Computed values

trigonal LaZrCo2Ge2 (space group P-3m1) / HSEsol / unit cell volume 106.6 Å³ / number of formula units Z 1
La4CoNi3O10 (space group P-1) / r²SCAN / unit cell volume 228.1 Å³ / number of atoms in the cell 18
Ga3Al2PSb4 (space group R3m) / PBEsol / unit cell volume (hexagonal axes) 812.6 Å³ / number of formula units Z 3 / volume per atom 27.09 Å³
cubic MgRhNiIn (space group F-43m) / r²SCAN / unit cell volume 240.9 Å³ / number of formula units Z 4
MgMoPt6 (space group P4/mmm) / r²SCAN / unit cell volume 121.7 Å³ / number of atoms in the cell 8 / volume per atom 15.21 Å³
Sr2TiSnO6 (space group Pmm2) / PBEsol / unit cell volume 126.4 Å³ / number of formula units Z 1
tetragonal SrCaNb2O6 (space group I-42m) / MACE-MPA-0 (machine-learned potential) / unit cell volume 261.7 Å³ / number of formula units Z 2
trigonal HfMoN2 (space group P3m1) / PBEsol / unit cell volume 128.4 Å³ / number of formula units Z 3
ScC3Bi4 (space group P3m1) / r²SCAN+rVV10 / unit cell volume (Z = 2) 374.1 Å³ / volume per atom 23.38 Å³
2H-silicon carbide / revTPSS / unit cell volume 41.36 Å³ / number of atoms in the cell 4 / volume per atom 10.34 Å³
Ca2SbF (space group P4/mmm) / PBE / unit cell volume (Z = 1) 101.4 Å³
MoWPt4 (space group C2/m) / PBEsol / unit cell volume (12 atoms) 179.0 Å³